Hg3SbF6 (P-3m1, #164)
functional: r²SCAN+rVV10
cell volume V: 177.0 Å³
number of formula units Z: 1

Pt5Cu4 (I4/mmm, #139)
functional: PBEsol
conventional cell volume: 244.0 Å³
number of formula units Z: 2

Sn3Si3Bi (P3, #143)
functional: r2SCAN
unit cell volume (70 atoms): 2057 Å³
volume per atom: 29.38 Å³

YTiPt6 (P4/mmm, #123)
functional: PBEsol
unit cell volume: 126.2 Å³
number of formula units Z: 1

ZrTaAu8 (Cmmm, #65)
functional: MACE-MPA-0 (machine-learned potential)
unit cell volume: 368.2 Å³
number of formula units Z: 2

Y4InGaN2 (P-6m2)
functional: HSE06
conventional cell volume: 163.6 Å³
number of formula units Z: 1

InBN2 (P-4m2, #115)
functional: PBEsol
conventional cell volume: 39.64 Å³
number of atoms in the cell: 4
volume per atom: 9.911 Å³

BaHfAl4 (F-43m)
functional: PBE
volume of the unit cell: 509.2 Å³
number of atoms in the cell: 24

CsCl-type cobalt monosilicide
functional: r2SCAN
unit cell volume (2 atoms): 21.08 Å³

ordered InAs0.75Sb0.25 (P-43m, #215)
functional: LAK
unit-cell volume (8 atoms): 254.1 Å³

AgAl3 (P-1, #2)
functional: r2SCAN
cell volume (Z = 2): 131.0 Å³

MgIr2Ga2 (P-3m1, #164)
functional: r²SCAN+rVV10
unit-cell volume: 80.45 Å³
number of atoms in the cell: 5

RbScHBP2O9 (P-1)
functional: r2SCAN
cell volume: 371.7 Å³
number of formula units Z: 2
volume per atom: 12.39 Å³

InGe (I-4m2, #119)
functional: r2SCAN
conventional cell volume (4 atoms): 90.40 Å³

wurtzite beryllium telluride
functional: PET-OMAD-S (machine-learned potential)
volume of the unit cell: 88.51 Å³
number of atoms in the cell: 4
volume per atom: 22.13 Å³

NbCo6Cu5 (Cmmm, #65)
functional: SevenNet-l3i5 (machine-learned potential)
cell volume V: 282.9 Å³
number of formula units Z: 2
volume per atom: 11.79 Å³

Zn4S2SeTe (P-4m2, #115)
functional: AM05
cell volume V: 181.8 Å³
number of formula units Z: 1

Li4HF3 (Pm-3m, #221)
functional: LDA
unit cell volume (Z = 1): 61.14 Å³

δ′-dititanium nitride
functional: PBE
unit-cell volume (Z = 4): 152.7 Å³

Zr2PtCo3Si4 (P-4m2, #115)
functional: PBEsol
volume of the conventional unit cell (Z = 1): 137.4 Å³

BaCaTi2O6 (Amm2, #38)
functional: PBEsol
unit cell volume: 249.9 Å³
number of formula units Z: 2
volume per atom: 12.49 Å³

RuPdGa2 (Fm-3m, #225)
functional: SCAN
unit cell volume: 218.8 Å³
number of formula units Z: 4
volume per atom: 13.67 Å³

AgBi4Te3 (R-3m, #166)
functional: r²SCAN+D4
unit cell volume (hexagonal axes): 773.8 Å³
number of formula units Z: 3

Ba8Ru7O24 (R-3m)
functional: r2SCAN
conventional cell volume (hexagonal axes): 1604 Å³
number of formula units Z: 3